TiReB in P-62m, hexagonal | r²SCAN | magnetic moment: 0.00 μB/formula unit